First-principles data

| formula | symmetry | functional | atomic volume [Å3/atom] |
|---|---|---|---|
| ordered In$_{0.75}$Ga$_{0.25}$N | #6 | PET-MAD-S 1.6+D3(BJ) (machine-learned potential) | 14.3 |